We ran HISS on Co7AgCuSn3 (space group Imm2) (remark: another spin order may be lower) and found that its total magnetization is 12.60 μB per formula unit. We ran r²SCAN on RbNaSiO3 (space group Cmce) and found that its magnetic moment per formula unit is 0.00 μB. We ran r²SCAN on K4Nb20WO55 (space group P4/m) and found that its magnetic moment per formula unit is 0.00 μB. We ran r2SCAN+rVV10 on ScAlN2 (space group R-3m) and found that its magnetic moment is 0.00 μB per formula unit. When Pu2SOBr2 (space group P-4m2) is calculated with HSE12s (remark: another spin order may be lower), the magnetic moment is 10.00 μB/formula unit. When Hf12W3Ir49 (space group Fm-3m) is calculated with r²SCAN, the net moment per formula unit is 0.00 μB. When orthorhombic Sr2Ge is calculated with r2SCAN+rVV10, the net magnetic moment is 0.00 μB per formula unit. We ran r²SCAN on Zn3MnS4 (space group P3m1) and found that its magnetic moment per formula unit is 0.00 μB. We ran GGA-PBE on MnPtAu (space group Imm2) and found that its total magnetic moment per formula unit is 0.00 μ_B. We ran mBEEF on Na3NiO2 (space group P4_2/mnm) (remark: another spin order may be lower) and found that its magnetic moment is 1.00 μB per formula unit. When Li4YMg12Al12 (space group I-43m) is calculated with r²SCAN, the magnetic moment per formula unit is 0.00 μB. When CuGaF6 (space group R-3) is calculated with r2SCAN+U, the total spin moment is 0.00 μB/formula unit. We ran HSEsol on Ba2CdAs2 (space group Cmc2_1) and found that its net moment per formula unit is 0.00 μB. We ran r²SCAN on Ni2GaAl2Ge (space group P-4m2) and found that its total magnetic moment per formula unit is 0.00 μB. We ran GGA-PBEsol on In6Hf3Zr6N13 (space group P2/m) and found that its magnetic moment is 0.00 μB per formula unit. When HfSi2N4 (space group R-3m) is calculated with r²SCAN, the total magnetic moment per formula unit is 0.00 μB. We ran r²SCAN on Rb2CuCl4·2H2O (space group P4_2/mnm) and found that its total magnetic moment is 1.00 μB/formula unit. We ran GGA-PBEsol on Fe5B2Ge (space group I4/mcm) and found that its magnetic moment per formula unit is 9.08 μB. When MgTiS2Cl2 (space group P-3m1) is calculated with rev-vdW-DF2, the magnetic moment per formula unit is 0.00 μB. We ran HSE on MgAl2SiP4 (space group Pmn2_1) and found that its net moment is 0.00 μB/formula unit. We ran HSE on Mn2Ru5RhGa4 (space group Cm) (remark: not the ground state) and found that its total magnetic moment per formula unit is 5.97 μB. We ran AM05 on Ti4CoSe8 (space group C2/m) and found that its magnetic moment is 1.44 μB/formula unit. We ran GGA-PBE on MgMnPt4 (space group I4/mcm) and found that its total spin moment is 0.00 μB per formula unit. We ran r2SCAN+U on Ca3Co2O7 (space group Cc) and found that its total spin moment is 0.00 μB per formula unit.